When In1 Os1 Pb1 Th2 (P2_1/m) is calculated with r2SCAN meta-GGA, the volume of the unit cell (10 atoms) is 276.9 Å³ and the volume per atom is 27.69 Å³.